Calculated properties

| crystal | space group | functional | color coordinate L* | a* value | yellowness (b*) | C*ab |
|---|---|---|---|---|---|---|
| Mg2In5Bi4 | P2/m | r2SCAN+rVV10 | 89 | 0.00 | 0.00 | 0.00 |
| Bi2Ta3Se6 | P63/mcm | r2SCAN+rVV10 | 66 | 0.00 | 0.00 | 0.00 |
| La2MgAlO6 | R-3 | r²SCAN | 26 | 4 | -11 | 11 |
| La2Au6Si3 | P-62m | r²SCAN | 74 | 1 | 4 | 4 |
| Y3Ga2Sn2 | Immm | r²SCAN | 76 | -1 | 3 | 4 |
| Sc3Cu2Zn9 | Immm | r²SCAN | 80 | 6 | 11 | 12 |
| Y2Au2Al3 | C2/m | r²SCAN | 80 | 0.00 | 5 | 5 |
| Ni9RuAl2 | P4/mmm | r²SCAN | 86 | 0.00 | 4 | 4 |
| Tc3Pd | P63/mmc | r²SCAN | 86 | 0.00 | -1 | 1 |
| CoPdTe4 | C2/m | r2SCAN+rVV10 | 82 | 1 | 2 | 2 |
| MgZn | Pnma | r²SCAN | 92 | -1 | -1 | 2 |
| dihydrogen telluride | P21/m | r2SCAN+rVV10 | 76 | 16 | 9 | 18 |
| Ca2LaSn | P4/mmm | r²SCAN | 75 | -4 | 2 | 4 |
| TaSb3S8 | R-3m | r2SCAN+rVV10 | 56 | 4 | -6 | 7 |
| ScMnZn4 | F-43m | r²SCAN | 80 | 4 | 5 | 6 |
| Hf2TiNbN | P4/mmm | r²SCAN | 78 | -1 | 5 | 5 |
| Ag4Zn5Ga2 | C2/m | r²SCAN | 92 | 0.00 | 1 | 1 |
| LaNiGa2 | R-3m | r²SCAN | 74 | 3 | 1 | 3 |
| CaFe2Al9 | P6/mmm | r²SCAN | 81 | -1 | 1 | 1 |
| BaVO3 | Pm-3m | r2SCAN+U | 54 | -8 | -8 | 11 |
| Pt2CoGa | I4/mmm | r²SCAN | 79 | -1 | 1 | 2 |
| BiThTe | P4/nmm | r2SCAN+rVV10 | 68 | -2 | -7 | 8 |
| Ba2Ta5O9 | P4/mmm | r²SCAN | 61 | -2 | 4 | 4 |
| Sr2La4As3O2 | I4/mmm | r2SCAN+rVV10 | 57 | 4 | -11 | 12 |
| Sr2Pd3Bi3 | Immm | r2SCAN+rVV10 | 72 | 2 | -4 | 4 |
| Y5SiTe5 | C2/m | r2SCAN+rVV10 | 61 | 0.00 | -6 | 6 |
| NaAlGe | P4/nmm | r²SCAN | 72 | 1 | -10 | 10 |
| MgCu2In | Fm-3m | r²SCAN | 85 | -1 | -6 | 6 |
| HfRh2Ir | P4/mmm | r²SCAN | 78 | 13 | 4 | 14 |
| Si2Se | Cmcm | r2SCAN+rVV10 | 63 | 0.00 | -1 | 1 |
| KRuRhAs2 | I-4m2 | r²SCAN | 72 | -5 | 1 | 5 |
| Sc3CoRu2Sn3 | P-62m | r²SCAN | 74 | 2 | -3 | 4 |